Computed values

Calculations on Rb2BiMoO4(PO4) [Ibca] with r²SCAN yield a bandgap pressure coefficient α_P of -30.2 meV/GPa, a calculated volumetric deformation potential of the energy gap of 1.50 eV and a modulus of hydrostatic compression of 49.5 GPa.
With r²SCAN+SOC, we obtain for MgGeP2 [P-4m2] (remark: The undoped crystal's own electrons and holes change the coefficient by 10 μV/K or more up to 10¹⁸ per cm³ at 600 K and up to 10¹⁹ at 900 K, and the second set's often at heavier doping and lower temperature too. Those values, of which some even have their sign reversed, hang on the gap, and on giving electrons and holes the same relaxation time. r2SCAN usually makes a gap too narrow. HSE06 gives these bands a gap of 1.01 eV) a thermoelectric power of the undoped crystal at room temperature with density-of-states scattering of -939 uV/K, a thermoelectric power of the undoped crystal at 600 K with density-of-states scattering of -474 uV/K and a thermoelectric power of the undoped crystal at 900 K with density-of-states scattering of -318 uV/K.
With r²SCAN+rVV10, we obtain for the silver gold fluoride AgAuF5 [C2/c] an Ag 4d electron count per atom (filled states) of 9.3, a VBM-referenced center of mass of the occupied Ag 4d partial DOS of -2.22 eV, an Au 5d electron count per atom (filled states) of 8.6, a VBM-referenced center of mass of the occupied Au 5d partial DOS of -3.08 eV, a F 2p electron count per atom (filled states) of 5.6 and a VBM-referenced center of mass of the occupied F 2p partial DOS of -3.16 eV.
With r²SCAN and r²SCAN+rVV10, we obtain for ordered Cd0.5Zn0.5Te [I-42d] a highest polar LO phonon frequency of 197 cm-1.
With r²SCAN, we obtain for the (121) surface of Ba2ScGaO5 [Imma] (ending in Sc2O3 over O, from the bulk band edges) a surface IP of 5.26 eV.
Calculations on the potassium thallium cadmium chloride K2TlCdCl5 [Immm] with r²SCAN+rVV10 shifted to the HSE06 gap yield a refractive index n_a at 589 nm of 1.78, a refractive index n_b at 589 nm of 1.76 and a refractive index at 589 nm for light polarized along c of 1.74.
Calculations on the Mg-La-Ni-Al compound MgLaNiAl [Cmc2_1] with r²SCAN-L (remark: doubtful: it includes the strain energy of another functional's geometry) yield a formation enthalpy of -0.42 eV/atom.
With r²SCAN+rVV10, we obtain for K3I2Br [P-3m1] a splitting of the top two valence bands of 0.00 eV.